DFT results

| formula | space group | theory | result |
|---|---|---|---|
| MnFe4SiB2 | I4/mcm | r²SCAN | cell volume V 315.8 Å³; number of atoms in the cell 32 |
| Ru4Co5 | I4/mmm | MACE-MPA-0 (machine-learned potential) | unit cell volume 222.0 Å³; number of atoms in the cell 18; volume per atom 12.33 Å³ |
| cubic V3Si | - | r²SCAN | conventional cell volume 102.3 Å³; number of atoms in the cell 8 |
| LaYPtZn | Amm2 | r²SCAN | cell volume V (Z = 2) 196.2 Å³ |
| La2YO3 | C2/m | r2SCAN+rVV10 | cell volume 383.0 Å³; number of atoms in the cell 24 |
| WCaS4 | I41/a, #88 | MACE-MPA-0 (machine-learned potential) | unit cell volume (24 atoms) 585.7 Å³ |
| AlNiZrHf | F-43m, #216 | PET-OMat-S (machine-learned potential) | unit cell volume 280.0 Å³; number of atoms in the cell 16 |
| B-Ta2O5 | - | optB88-vdW | cell volume (Z = 4) 333.8 Å³ |
| Cu2Mn2O7 | C2/c | r2SCAN+U | cell volume 546.0 Å³; number of atoms in the cell 44 |
| Sc3SiS2 | Immm, #71 | HSE12+SOC | unit cell volume 222.0 Å³; number of formula units Z 2; volume per atom 18.50 Å³ |
| ZnNi4La2As3 | P-4m2, #115 | r²SCAN | cell volume 168.2 Å³; number of formula units Z 1 |
| ordered BaHf0.5Zr0.5Sb2 | P2/m, #10 | r²SCAN | cell volume V 259.9 Å³; number of atoms in the cell 8 |